Calculated properties

hybrid DFT (HSE06) gives interstitial B in amorphous HfO2 (remark: this method missed its lab check; a learned potential made the glass; only 2 of 6 sites gave a value) a 1σ site-to-site variation in the vertical trap level above E$_{V}$, charge state change +2 to +1 of 0.33 eV.
hybrid DFT (HSE06) gives Ni$_{i}$ in glassy Y$_{40}$O$_{60}$ (at.%) (remark: this method missed its lab check; a learned potential made the glass; only 2 of 5 sites gave a value) a 1σ site-to-site variation in the vertical trap level above E$_{V}$, charge state change +2 to +3 of 0.15 eV.
hybrid DFT (HSE06) predicts that Mg$_{i}$ in glassy Si$_{40}$N$_{40}$O$_{20}$ (at.%) (remark: this method missed its lab check in oxides; a learned potential made the glass) has a 1σ site-to-site variation in the vertical trap level above E$_{V}$, charge state change 0 to +1 of 0.87 eV.